Simulation summary

| compound | symmetry | functional | remark | result |
|---|---|---|---|---|
| α-arsenic | - | r2SCAN+rVV10 | - | cell volume V (hexagonal axes, 6 atoms) 131.2 Å³; volume per atom 21.87 Å³ |
| Mo1 N2 Ti1 | P6̄m2 | DFT-PBEsol | - | volume of the unit cell (8 atoms) 77.25 Å³; volume per atom 9.656 Å³ |
| Ag1 La3 N1 | Pnma | DFT (r2SCAN) | - | unit cell volume 522.6 Å³; number of atoms in the cell 20; volume per atom 26.13 Å³ |
| Be1 Cd4 Te5 | R3m | PET-MAD-S 1.6 (machine-learned potential) | - | unit cell volume (hexagonal axes, 30 atoms) 978.7 Å³ |
| In2 Mn1 Sr1 | I4/mmm | DFT-PBE | not the ground state | unit-cell volume 442.7 Å³; number of formula units Z 4 |
| Cu1 Sc1 Te2 | P3m1 | hybrid DFT (HSE06) | - | unit cell volume 105.2 Å³; number of atoms in the cell 4 |
| mercuric fluoride | Fm3̄m | rSCAN | - | unit cell volume 171.3 Å³; number of formula units Z 4 |
| ordered In₀.₅Al₀.₅Sb | R3m | PET-MAD-S 1.6 (machine-learned potential) | - | volume of the conventional unit cell (hexagonal axes) 385.6 Å³; number of atoms in the cell 12 |
| In1 Ni2 Y2 | Immm | DFT-PBEsol | - | unit cell volume 193.3 Å³; number of formula units Z 2 |
| Fr2RhF5 | P4/mmm | rMS-RPBEl | - | volume of the conventional unit cell 204.2 Å³; number of formula units Z 1; volume per atom 25.53 Å³ |
| PbCdO2F2 | Fdd2 | DFT (r2SCAN) | - | volume of the unit cell 656.6 Å³; number of formula units Z 8; volume per atom 13.68 Å³ |
| Cs2AgScCl6 | Fm-3m | DFT (r2SCAN) | - | unit cell volume 1148 Å³; number of atoms in the cell 40 |
| Ba1 Ca1 Se4 Ti1 | P2₁/m | PET-OMat-S+D3(BJ) (machine-learned potential) | - | unit-cell volume 394.1 Å³; number of formula units Z 2 |
| C1 Cr2 Si2 Th1 | P4/mmm | DFT (r2SCAN) | - | unit-cell volume 87.24 Å³; number of formula units Z 1 |
| Ge2SSe | R-3m | DFT-PBE | - | unit cell volume (hexagonal axes, 12 atoms) 256.4 Å³ |
| Ag | Fm-3m | r2SCAN+D4 | - | cell volume 68.23 Å³; number of atoms in the cell 4 |